Crystal; Symmetry; Method; Result
VPd2Pt3; P21/m; r2SCAN; elastic constant (C46) 5.4 GPa
AuPdHfMg; #216; r2SCAN; "absorption of a small sphere in water (400 to 700 nm) 29 μm²/μm³; absorption of a small sphere in water (700 to 1350 nm) 4.9 μm²/μm³"